Simulation summary

r2SCAN+rVV10 and r2SCAN predicts that Cu2MgSnTe4 (space group I-42m) has an average high-frequency dielectric constant ε_∞ of 11.78.

r2SCAN+rVV10 and r2SCAN predicts that AsP3 (space group Cm) has an average high-frequency dielectric constant ε_∞ of 9.29.

r2SCAN gives Ti3Sn2O10 (space group Cmm2) an average high-frequency dielectric constant ε_∞ of 5.60.

r2SCAN predicts that Cd2Si2As3P (space group C2) has an average high-frequency dielectric constant ε_∞ of 10.92.

r2SCAN+rVV10 and r2SCAN gives Bi3AsS3 (space group P2_1/m) an average high-frequency dielectric constant ε_∞ of 24.09.

r2SCAN predicts that Lu3BiO3 (space group C2/m) has an average high-frequency dielectric constant ε_∞ of 9.55.